Calculations on Mg2Pt5GaB2 (space group P4/mbm, tetragonal) with r2SCAN yield an electronic density of states at the Fermi level N(EF) of 0.33 per eV per atom. Calculations on NiIrGe2 (space group P21/m, monoclinic) with r2SCAN yield an electronic density of states at the Fermi level N(EF) of 0.21 per eV per atom. With r2SCAN, we obtain for Ag3Cl2F3 (space group Cm) an electronic density of states at the Fermi level N(EF) of 0.40 per eV per atom. Calculations on KLi4Ag3F12 (space group Im-3, cubic) with r2SCAN yield an electronic density of states at the Fermi level N(EF) of 0.76 per eV per atom. With r2SCAN, we obtain for Pd4CuIn (space group C2/m) an electronic density of states at the Fermi level N(EF) of 0.36 per eV per atom. With r2SCAN, we obtain for Ni13In9 (space group C2/m) an electronic density of states at the Fermi level N(EF) of 0.52 per eV per atom. With r2SCAN, we obtain for TiFeCoNi (space group Pmmm) an electronic density of states at the Fermi level N(EF) of 0.52 per eV per atom. Calculations on Au5Zn3 (space group Immm, orthorhombic) with r2SCAN yield an electronic density of states at the Fermi level N(EF) of 0.27 per eV per atom.